Computed values

r2SCAN gives Gd6Al2GeS14 in P3 an E_above_hull of 0.0 meV per atom, an E_coh of 5.21 eV/atom and a mass per unit volume of 5.09 g cm⁻³. r2SCAN predicts that LaAu2Zn6 in P4/mmm has a worst-axis resistivity scaling figure of merit ρ0 × λ of 24.7 ×10⁻¹⁶ Ω m².